First-principles data

## B2 C2 Sc1 (space group P4/mbm)
DFT-LDA results
remark: without LO-TO splitting
ω_max(Γ): 1445 cm⁻¹

## B2 MgY, +0.8% uniaxial strain along [110]
CHGNet 0.3.0 (machine-learned potential) results
remark: without LO-TO splitting
ω_max(Γ): 164 cm⁻¹